Simulation summary

Within r2SCAN meta-GGA, V<sub>5</sub>RhSi<sub>2</sub> (vanadium rhodium silicide) in P-4m2 is found to have a cell volume of 101.9 Å³ and a number of formula units Z of 1.

Within MS-B86bl, full-Heusler ZrRu<sub>2</sub>Sn is found to have a cell volume of 265.5 Å³ and a number of formula units Z of 4.

Within DFT (PBEsol), Sr2PdLiAs2 in P-6m2 is found to have a cell volume (Z = 1) of 137.8 Å³.

Within DFT-LDA, SnGe4SSe4 in R3m (remark: doubtful: it relaxed to a cell whose proportions differ from the given one's by over 8%) is found to have a cell volume (hexagonal axes) of 653.4 Å³ and a number of atoms in the cell of 30.

Within r2SCAN+rVV10, Au<sub>2</sub>GaAlSe<sub>4</sub> (gold gallium aluminum selenide) in I-4 is found to have a cell volume of 384.3 Å³ and a number of formula units Z of 2.

PbFCl-type strontium fluoride chloride was studied in r2SCAN meta-GGA, where its cell volume equals 118.7 Å³ and its number of atoms in the cell equals 6.

Within revTPSS, magnesium selenide (MgSe) in R3m is found to have a cell volume (hexagonal axes, Z = 9) of 478.2 Å³ and a volume per atom of 26.56 Å³.

Within HISS+SOC, Ru2PtNiAl4 in P4mm is found to have a cell volume of 103.7 Å³, a number of formula units Z of 1 and a volume per atom of 12.96 Å³.

Within r2SCAN+U, V<sub>2</sub>(PO<sub>4</sub>)<sub>3</sub> in P-1 is found to have a cell volume of 429.1 Å³ and a number of atoms in the cell of 34.

Within N12, InGaAsSb in Pmmn is found to have a cell volume (8 atoms) of 174.5 Å³.

ordered Hf<sub>0.25</sub>Zr<sub>0.5</sub>Ti<sub>0.25</sub>O<sub>2</sub> in Pm was studied in PET-MAD-S 1.6 (machine-learned potential), where its cell volume equals 236.5 Å³, its number of atoms in the cell equals 12 and its volume per atom equals 19.71 Å³.

Within DFT (PBE), L10 iron platinum in P4/mmm is found to have a cell volume of 28.04 Å³ and a number of atoms in the cell of 2.